Calculated properties

palladium (111) [Fm-3m] on top of HoRh (100) [Pm-3m], lattice match 4 | r²SCAN+rVV10 | work of interfacial separation: 4.45 J m⁻² | shortest interatomic distance across the interface: 2.57 Å | contact potential difference: 1.68 eV
dimolybdenum carbide (010) [Pbcn] on top of barium aluminate (0001) [P6322] | r²SCAN+rVV10 (remark: this method failed a lab check: work of separation) | work of interfacial separation: 2.12 J m⁻²
P63/mmc TaS2(0001) on Fd-3m ZnGa2O4(111) | r²SCAN+rVV10 (remark: this method failed a lab check: work of separation) | work of interfacial separation: 1.00 J m⁻²
beryllium oxide (11-20) [P63mc] on top of potassium peroxide (111) [Cmce] | r²SCAN+rVV10 | work of interfacial separation: 0.216 J m⁻² | shortest interatomic distance across the interface: 2.96 Å | interfacial dipole shift: 0.524 eV
niobium diboride (10-11) [P6/mmm] on top of silicon carbide (110) [F-43m] | r²SCAN+rVV10 (remark: this method failed a lab check: work of separation) | work of interfacial separation: 3.04 J m⁻²
molybdenum disulfide (0001) [P63/mmc] on top of zinc oxide (0001)A [P63mc] | r²SCAN+rVV10 | work of interfacial separation: 0.626 J m⁻² | shortest interatomic distance across the interface: 2.60 Å | interfacial dipole shift: -0.287 eV
LuPd (100) [Pm-3m] on top of zirconia (100) [Pca21] | r²SCAN+rVV10 (remark: this method failed a lab check: work of separation) | work of interfacial separation: 2.32 J m⁻²
Bi2GeO5 (110) [Cmc21] on top of bismuth indate (100) [Pna21] | r²SCAN+rVV10 | work of interfacial separation: 1.25 J m⁻² | shortest interatomic distance across the interface: 2.09 Å | interfacial dipole shift: -1.28 eV